Computed values

- tetragonal Co2MnGe (space group P4/mmm): r²SCAN energy above the ground-state hull 72 meV atom⁻¹, cohesive energy E_c 4.34 eV/atom, density of states at the Fermi level 0.32 per eV per atom, Sommerfeld parameter γ from the bare DOS at E_F 3.04 mJ/(mol K²), volumetric mass density 8.79 g/cm^3
- monoclinic Sr2CeI6 (space group C2/m): r²SCAN+rVV10 energy above the ground-state hull 60 meV atom⁻¹, cohesive energy E_c 3.64 eV/atom, density of states at the Fermi level 0.43 per eV per atom, Sommerfeld parameter γ from the bare DOS at E_F 9.00 mJ/(mol K²), volumetric mass density 4.51 g/cm^3, ΔE_f with SOC -1.740 eV/atom
- hexagonal LiDyGe (space group P-62m): r²SCAN energy above the ground-state hull 0.0 meV atom⁻¹, density of states at the Fermi level 0.04 per eV per atom, Sommerfeld parameter γ from the bare DOS at E_F 0.27 mJ/(mol K²), volumetric mass density 6.62 g/cm^3
- orthorhombic HfTa3Ni2 (space group Fmm2): r²SCAN energy above the ground-state hull 45 meV atom⁻¹, cohesive energy E_c 6.84 eV/atom, density of states at the Fermi level 0.99 per eV per atom, Sommerfeld parameter γ from the bare DOS at E_F 14.04 mJ/(mol K²), volumetric mass density 14.59 g/cm^3, ΔE_f with SOC -0.260 eV/atom
- Sr3Mg2Zn4 (space group C2/m): r²SCAN energy above the ground-state hull 43 meV atom⁻¹, cohesive energy E_c 1.79 eV/atom, density of states at the Fermi level 0.66 per eV per atom, Sommerfeld parameter γ from the bare DOS at E_F 14.13 mJ/(mol K²), volumetric mass density 3.88 g/cm^3
- monoclinic KAcRhO3 (space group C2/m): r²SCAN energy above the ground-state hull 52 meV atom⁻¹, cohesive energy E_c 5.19 eV/atom, density of states at the Fermi level 0.13 per eV per atom, Sommerfeld parameter γ from the bare DOS at E_F 1.86 mJ/(mol K²), volumetric mass density 6.89 g/cm^3, ΔE_f with SOC -2.131 eV/atom
- monoclinic Mo2Ni5Pt2 (space group C2/m): r²SCAN energy above the ground-state hull 95 meV atom⁻¹, cohesive energy E_c 5.17 eV/atom, density of states at the Fermi level 1.01 per eV per atom, Sommerfeld parameter γ from the bare DOS at E_F 21.42 mJ/(mol K²), volumetric mass density 12.76 g/cm^3, ΔE_f with SOC -0.077 eV/atom
- tetragonal CaPd8Pt4 (space group I4/mmm): r²SCAN energy above the ground-state hull 48 meV atom⁻¹, cohesive energy E_c 4.65 eV/atom, density of states at the Fermi level 1.11 per eV per atom, Sommerfeld parameter γ from the bare DOS at E_F 33.9 mJ/(mol K²), volumetric mass density 12.89 g/cm^3, ΔE_f with SOC -0.218 eV/atom
- tetragonal Ti5NiZn4 (space group P4/mmm): r²SCAN energy above the ground-state hull 28 meV atom⁻¹, cohesive energy E_c 3.66 eV/atom, density of states at the Fermi level 0.69 per eV per atom, Sommerfeld parameter γ from the bare DOS at E_F 16.2 mJ/(mol K²), volumetric mass density 6.21 g/cm^3
- LaNi3As2 (space group C2/m): r²SCAN energy above the ground-state hull 65 meV atom⁻¹, cohesive energy E_c 4.65 eV/atom, density of states at the Fermi level 0.80 per eV per atom, Sommerfeld parameter γ from the bare DOS at E_F 11.28 mJ/(mol K²), volumetric mass density 7.95 g/cm^3
- monoclinic Zr2TiNi3PdAs4 (space group Pm): r²SCAN energy above the ground-state hull 53 meV atom⁻¹, cohesive energy E_c 4.95 eV/atom, density of states at the Fermi level 0.17 per eV per atom, Sommerfeld parameter γ from the bare DOS at E_F 4.5 mJ/(mol K²), volumetric mass density 7.54 g/cm^3
- hexagonal La3IrIn5 (space group P-62m): r²SCAN energy above the ground-state hull 0.0 meV atom⁻¹, cohesive energy E_c 4.15 eV/atom, density of states at the Fermi level 0.46 per eV per atom, Sommerfeld parameter γ from the bare DOS at E_F 9.81 mJ/(mol K²), volumetric mass density 8.14 g/cm^3, ΔE_f with SOC -0.722 eV/atom
- Pt5PbSi (space group P4/mmm): r²SCAN energy above the ground-state hull 16 meV atom⁻¹, cohesive energy E_c 5.54 eV/atom, density of states at the Fermi level 0.16 per eV per atom, Sommerfeld parameter γ from the bare DOS at E_F 2.66 mJ/(mol K²), volumetric mass density 17.46 g/cm^3, ΔE_f with SOC -0.350 eV/atom
- cubic Sc2PdPt (space group Fm-3m): r²SCAN energy above the ground-state hull 0.0 meV atom⁻¹, cohesive energy E_c 5.59 eV/atom, density of states at the Fermi level 0.56 per eV per atom, Sommerfeld parameter γ from the bare DOS at E_F 5.32 mJ/(mol K²), volumetric mass density 9.16 g/cm^3, ΔE_f with SOC -1.124 eV/atom
- hexagonal Re6CoPd (space group P-6m2): r²SCAN energy above the ground-state hull 18 meV atom⁻¹, cohesive energy E_c 6.78 eV/atom, density of states at the Fermi level 0.51 per eV per atom, Sommerfeld parameter γ from the bare DOS at E_F 9.68 mJ/(mol K²), volumetric mass density 18.96 g/cm^3
- monoclinic CaEu3V4O12 (space group Pm): r²SCAN+U energy above the ground-state hull 0.0 meV atom⁻¹, density of states at the Fermi level 0.64 per eV per atom, Sommerfeld parameter γ from the bare DOS at E_F 30.2 mJ/(mol K²), volumetric mass density 6.56 g/cm^3
- orthorhombic V3GaN (space group Cmcm): r²SCAN energy above the ground-state hull 4 meV atom⁻¹, cohesive energy E_c 5.10 eV/atom, density of states at the Fermi level 0.49 per eV per atom, Sommerfeld parameter γ from the bare DOS at E_F 5.80 mJ/(mol K²), volumetric mass density 6.64 g/cm^3
- orthorhombic BaCoP (space group Cmce): r²SCAN energy above the ground-state hull 34 meV atom⁻¹, cohesive energy E_c 4.23 eV/atom, density of states at the Fermi level 0.34 per eV per atom, Sommerfeld parameter γ from the bare DOS at E_F 2.40 mJ/(mol K²), volumetric mass density 5.59 g/cm^3
- orthorhombic YFe5Ga7 (space group Imm2): r²SCAN energy above the ground-state hull 0.0 meV atom⁻¹, cohesive energy E_c 3.91 eV/atom, density of states at the Fermi level 0.42 per eV per atom, Sommerfeld parameter γ from the bare DOS at E_F 12.9 mJ/(mol K²), volumetric mass density 7.48 g/cm^3
- monoclinic Ni2GaSe3 (space group Cc): r²SCAN energy above the ground-state hull 86 meV atom⁻¹, cohesive energy E_c 3.69 eV/atom, density of states at the Fermi level 0.11 per eV per atom, Sommerfeld parameter γ from the bare DOS at E_F 1.56 mJ/(mol K²), volumetric mass density 5.63 g/cm^3
- orthorhombic CaPdGa4 (space group Pmma): r²SCAN energy above the ground-state hull 95 meV atom⁻¹, cohesive energy E_c 3.39 eV/atom, density of states at the Fermi level 0.34 per eV per atom, Sommerfeld parameter γ from the bare DOS at E_F 4.80 mJ/(mol K²), volumetric mass density 6.33 g/cm^3
- hexagonal Hf3Ti3Ge2Si (space group P-62m): r²SCAN energy above the ground-state hull 0.0 meV atom⁻¹, cohesive energy E_c 5.85 eV/atom, density of states at the Fermi level 0.46 per eV per atom, Sommerfeld parameter γ from the bare DOS at E_F 9.90 mJ/(mol K²), volumetric mass density 9.00 g/cm^3, ΔE_f with SOC -0.785 eV/atom
- orthorhombic CuCrTiSe4 (space group Imma): r²SCAN energy above the ground-state hull 0.0 meV atom⁻¹, cohesive energy E_c 4.09 eV/atom, density of states at the Fermi level 0.07 per eV per atom, Sommerfeld parameter γ from the bare DOS at E_F 1.19 mJ/(mol K²), volumetric mass density 5.55 g/cm^3; vs experimental value: CuCrTiSe4 (spinel, Fd-3m): density = 5.575 g/cm³ (X-ray density)
- tetragonal Ba2Rh4Sb3As (space group P-4m2): r²SCAN energy above the ground-state hull 72 meV atom⁻¹, cohesive energy E_c 4.41 eV/atom, density of states at the Fermi level 0.53 per eV per atom, Sommerfeld parameter γ from the bare DOS at E_F 12.4 mJ/(mol K²), volumetric mass density 8.31 g/cm^3, ΔE_f with SOC -0.775 eV/atom